Task: estimate the r2SCAN with HSE06 band edges result for As vacancy in HoAsO4 in I41/amd (in the growth that favours it most).
Answer: formation energy with Fermi level at valence band top (charge +2) 1.61 eV, formation energy with Fermi level at valence band top (charge +1) 3.33 eV, formation energy with Fermi level at valence band top (charge 0) 6.46 eV, formation energy with Fermi level at valence band top (charge -1) 9.87 eV and formation energy with Fermi level at valence band top (charge -2) 13.80 eV

Task: estimate the r2SCAN+rVV10 with HSE06 band edges result for a vanadium interstitial in monoclinic V2O9Se2 in P2_1/c (in the growth that favours it most) (remark: further charges may be stable).
Answer: formation energy with Fermi level at valence band top (charge +4) -5.46 eV, formation energy with Fermi level at valence band top (charge +3) -4.29 eV and formation energy with Fermi level at valence band top (charge +2) -2.43 eV

Task: estimate the r2SCAN with HSE06 band edges result for a F dopant on an O site (F_O) in rhombohedral Sr6CaZrB6O18 in R-3 (site 18f at 0.01 0.26 0.19, in the growth that favours it most) (remark: further charges may be stable).
Answer: formation energy with Fermi level at valence band top (charge +1) -2.56 eV

Q: What does r2SCAN+rVV10 with HSE06 band edges give for an As-on-Ga antisite defect (As_Ga) in tetragonal ordered GaSb0.75As0.25 in I-42m (in the growth that favours it most) (remark: further charges may be stable)?
A: The formation energy with Fermi level at valence band top (charge +2) is 1.46 eV, the formation energy with Fermi level at valence band top (charge +1) is 1.50 eV and the formation energy with Fermi level at valence band top (charge 0) is 1.91 eV.

Task: estimate the r2SCAN+rVV10 with HSE06 band edges result for N on S's site in TlBiS2 in R-3m (in the growth that favours it most).
Answer: formation energy with Fermi level at valence band top (charge +1) 3.62 eV, formation energy with Fermi level at valence band top (charge 0) 3.17 eV and formation energy with Fermi level at valence band top (charge -1) 3.17 eV

Q: What does r2SCAN+rVV10 with HSE06 band edges give for an As dopant on a Se site (As_Se) in trigonal AlSiSe3 in P-31m (in the growth that favours it most)?
A: The formation energy with Fermi level at valence band top (charge +1) is 0.78 eV, the formation energy with Fermi level at valence band top (charge 0) is 1.50 eV and the formation energy with Fermi level at valence band top (charge -1) is 2.50 eV.

Task: estimate the r2SCAN+rVV10 with HSE06 band edges result for a H interstitial defect (H_i) in monoclinic In2Ba3P4 in C2/c (in the growth that favours it most).
Answer: formation energy with Fermi level at valence band top (charge +1) 0.33 eV, formation energy with Fermi level at valence band top (charge 0) 1.72 eV and formation energy with Fermi level at valence band top (charge -1) 1.75 eV

Q: What does r2SCAN with HSE06 band edges give for a Fe dopant on a Hf site (Fe_Hf) in trigonal Hf2N2S in P-3m1 (in the growth that favours it most) (remark: further charges may be stable)?
A: The formation energy with Fermi level at valence band top (charge 0) is 2.95 eV, the formation energy with Fermi level at valence band top (charge -1) is 3.24 eV, the formation energy with Fermi level at valence band top (charge -2) is 4.85 eV and the formation energy with Fermi level at valence band top (charge -3) is 7.19 eV.